1. rhombohedral Zr$_{3}$Mg$_{4}$N$_{7}$ (space group #146): r²SCAN total magnetic moment per atom 0.0 μ_B/atom
2. cubic MnF$_{2}$ (space group #205): r²SCAN total magnetic moment per atom 0.0 μ_B/atom
3. triclinic BaFeS$_{2}$O$_{8}$ (space group #2): r²SCAN+U (remark: the magnetic order is undecided) total magnetic moment per atom 0.0 μ_B/atom
4. hexagonal SnNiCe (space group #194): r²SCAN total magnetic moment per atom 0.0 μ_B/atom
5. orthorhombic CrTaP (space group #62): r²SCAN total magnetic moment per atom 0.6 μ_B/atom
6. orthorhombic WLuB$_{4}$ (space group #65): HSE total magnetic moment per atom 0.0 μ_B/atom
7. hexagonal AlLaSr (space group #194): r²SCAN total magnetic moment per atom 0.0 μ_B/atom
8. orthorhombic Cr$_{2}$O$_{3}$ (space group #61): r²SCAN+U total magnetic moment per atom 0.0 μ_B/atom